First-principles data

Calculations on Y3Co8Ni [R-3m] with r2SCAN yield a volume per atom of 15 Å³/atom. With r2SCAN, we obtain for SnPt$_{6}$Ni [P4/mmm, no. 123] a largest sphere-integrated spin magnetic moment of 1.32 μB. Calculations on In$_{3}$Ni$_{2}$Sc$_{3}$ [P-62m, no. 189] with r2SCAN yield a G-modulus of 47.3 GPa, an E of 121 GPa, a Poisson's coefficient ν of 0.28, a density of 6.54 g/cc, a bulk modulus −V(∂P/∂V) of 91.7 GPa and a universal anisotropic index of 0.18. Calculations on Ba2TeSe5 [Cm] with r2SCAN and r2SCAN+rVV10 yield an ion-clamped dielectric constant of 13.0, an ionic part of the relative permittivity of 6.10, a refraction index of 3.60, a n$_{max}$ − n$_{min}$ of 2.028, a sub-gap reflectivity R of 0.319 and an electronic polarisability of 47.0 Å³ per formula unit.